{"formula": "tetragonal ordered Hg0.25Cd0.75Te", "sg": "P-4m2, #115", "xc": "r2SCAN", "CBM shift per unit temperature at 300 K excluding lattice expansion [meV/K]": 0.00, "ZPR_c at fixed lattice constants [meV]": -9, "CBM renormalization at 300 K without thermal expansion [meV]": -7}
{"formula": "amorphous Al25O62.5Si12.5", "case": "F_O center", "xc": "HSE06", "remark": "this method missed its lab check; a learned potential made the glass; HSE06 spreads holes too much in silica; only 2 of 6 sites gave a value", "SD of vertical charge transition level from E_VBM across defect sites (q: -1 → 0) [eV]": 0.42}
{"formula": "orthorhombic In3Al3P2N3Sb", "sg": "Pmm2, #25", "case": "+1% biaxial strain in the (100) plane, other dimensions held", "xc": "HSE06", "density of states within about 0.4 eV of the Fermi energy [states/eV per atom]": 0.161}
{"formula": "orthorhombic Ca5Po4Se", "sg": "Immm, #71", "xc": "r2SCAN shifted to the HSE06 gap + spin-orbit coupling", "long-wavelength refractive index": 2.59, "electronic part of the relative permittivity (εel)": 6.69, "n at 589 nm": 2.92, "Δn (long-wavelength limit)": 0.010, "refractive-index anisotropy at 589 nm": 0.022, "optical absorption edge at 1 μm⁻¹ (direct transitions only) [eV]": 2.41}
{"formula": "cubic InAs(110)/tetragonal AgAlTe2(110) stack", "xc": "HSE06", "remark": "not checked against measurements", "VBO (InAs − AgAlTe2) [eV]": 0.15, "CBO (InAs − AgAlTe2) [eV]": -1.52}
{"formula": "tetragonal GaRh5Mg4", "sg": "P4/mmm, #123", "xc": "r2SCAN", "principal EFG component Vzz at the Ga site [×10²¹ V/m²]": -1.96, "Ga quadrupolar asymmetry parameter ηQ": 0.00, "Ga NQCC (absolute value) [MHz]": 8.11, "Ga NQR frequency ν_NQR (highest line) [MHz]": 4.05}
{"formula": "monoclinic SnCuBiTe3", "sg": "P2_1/m, #11", "xc": "r2SCAN+rVV10", "bulk elastic modulus [GPa]": 30}
{"formula": "triclinic C13H11NO4", "sg": "P-1, #2", "xc": "r2SCAN+rVV10", "modulus of elasticity in shear [GPa]": 6.1, "Young modulus [GPa]": 15.8, "ν": 0.29, "volumetric mass density [g/cm^3]": 1.53, "bulk modulus [GPa]": 12.0, "universal elastic anisotropy (AU)": 7.0}
{"formula": "NbTiZnIn", "sg": "P4mm", "case": "on the lattice of HfTiZnIn", "xc": "r2SCAN", "phonon resistivity ρph perpendicular to c at T = 300 K [uOhm cm]": 21.42, "phonon contribution to the c-axis resistivity at 300 K [uOhm cm]": 109.0, "electron-phonon coupling strength λ": 0.294, "electronic mean free path at T = 300 K [nm]": 6.420}
{"formula": "tetragonal ordered Sr0.8Ca0.2O", "sg": "I4/m, #87", "xc": "HSE06", "computed smallest direct gap [eV]": 4.98, "computed band gap with SOC [eV]": 4.86}
{"formula": "tetragonal thorium oxide selenide (ThOSe)", "sg": "P4/nmm, #129", "case": "H_i center", "xc": "HSE06", "trap level Et − Ev (-/+) [eV]": 1.31, "trap depth Ec − Et (-/+) [eV]": 0.30}
{"formula": "Ca2ZnTe2S", "sg": "Immm", "xc": "PBEsol", "me* [m0]": 0.70}
{"formula": "monoclinic TiLu2O5", "sg": "C2/c, #15", "case": "conduction electrons", "xc": "HSE06 + spin-orbit coupling", "Seebeck coefficient S at T = 600 K and doping concentration 1e+18 cm⁻³ [μV K⁻¹]": -772, "Seebeck coefficient S at T = 600 K and doping concentration 1e+19 cm⁻³ [μV K⁻¹]": -574, "Seebeck coefficient S at T = 600 K and doping concentration 1e+20 cm⁻³ [μV K⁻¹]": -376, "Seebeck coefficient S at T = 600 K and doping concentration 1e+21 cm⁻³ [μV K⁻¹]": -181}
{"formula": "orthorhombic Sn2Ni2CuAg3", "sg": "Amm2, #38", "xc": "SevenNet-0 (machine-learned potential)", "enthalpy of formation [eV per atom]": 0.05}
{"formula": "tetragonal CrRb2CsO4", "sg": "I-42m, #121", "xc": "r2SCAN+U", "electron effective mass in the ab plane [m0]": 2.5, "effective electron mass in the c direction [m0]": 4.2}
{"formula": "ZrTa2Nb3", "sg": "P4/mmm", "xc": "r2SCAN", "PDOS(EF) of zirconium 4d orbitals per eV per atom of Zr": 1.45, "PDOS(EF) of tantalum 5d orbitals per eV per atom of Ta": 1.14, "PDOS(EF) of niobium 4d orbitals per eV per atom of Nb": 1.37}